Simulation summary

When Cr3RhN (Pm-3m) is calculated with r²SCAN, the entropy of lattice vibrations at 50 K is 8.5 J/(mol K), the entropy of lattice vibrations at 100 K is 37.5 J/(mol K), the entropy of lattice vibrations at 200 K is 90.0 J/(mol K), the entropy of lattice vibrations at 298 K is 129.0 J/(mol K), the entropy of lattice vibrations at 600 K is 207.5 J/(mol K) and the entropy of lattice vibrations at 1000 K is 269.0 J/(mol K).

We ran r²SCAN on orthorhombic RhAl3 (Cmcm) and found that its lowest zone-center optical phonon frequency (negative if imaginary) is 130.0 cm⁻¹, its directionally averaged linear coefficient of thermal expansion (CTE) at 300 K is 11.70 ppm/K, its average Grüneisen parameter at 300 K is 1.963, its isobaric heat capacity at 300 K is 91.60 J/(mol K) and its absolute entropy at 298.15 K is 102.44 J/(mol K).

When the (110) surface of Ti2CoPd (P4/mmm) (5.9 Å film) is calculated with PBEsol+DMFT, the electronic specific heat coefficient is 13.512 mJ/(mol K²).

We ran r2SCAN+rVV10 on trigonal InTiTe2 (P-3m1) and found that its E_hull is 80 meV atom⁻¹, its atomisation energy per atom is 3.72 eV per atom, its D(EF) is 0.38 per eV per atom, its γ_bare is 3.64 mJ/(mol K²), its mass density is 6.24 g cm⁻³ and its ΔHf (incl. SOC) is -0.571 eV per atom.